First-principles data

Ba4ZnIr2O10 [Cmc21] by DFT (r2SCAN) -> m_e* 41.00 m_e
Ba3Sc4O9 [R-3] by DFT (r2SCAN) -> m_e* 2.30 m_e
K2NiF4-type Ca2GeO4 [I4/mmm], ε_biax = +1.5% in the (100) plane, all other strains zero by PBEsol+D3 -> m_e* 0.40 m_e
monoclinic C7H7NO2S4 [P2_1/c] by rVV10 -> m_e* 3.43 m_e
monoclinic ZrIn2BaF8 [P2/m] by DFT (r2SCAN) -> m_e* 0.71 m_e
C6H4S4 [P-1] by PBEsol+D3 -> m_e* 5.57 m_e
orthorhombic ordered In1.5Al0.5F3 [Fmmm] by DFT (r2SCAN) -> m_e* 0.43 m_e
trigonal ReTlNaCl6 [P-31c] by r2SCAN+rVV10 -> m_e* 7.30 m_e
monoclinic Ba2O2F2 [C2/m] by DFT (r2SCAN) -> m_e* 1.30 m_e
monoclinic Pu2YRb3Te6 [C2/m] by r2SCAN+rVV10 -> m_e* 24.00 m_e
LiBeP [P4/nmm] by PBEsol+D3(BJ) -> m_e* 0.31 m_e
Cs2NaTbBr6 [Fm-3m] by r2SCAN+rVV10 -> m_e* 1.50 m_e
triclinic V4CrMnO12 [P1] by r2SCAN+U -> m_e* 13.00 m_e
tetragonal AlInCaSe4 [I-4] by hybrid DFT (HSE06) -> m_e* 0.29 m_e
monoclinic As4SeS3Cl4 [Cm] by rVV10 (remark: doubtful) -> m_e* 0.56 m_e
monoclinic GaFeF5 [C2/m] by r2SCAN+U -> m_e* 0.52 m_e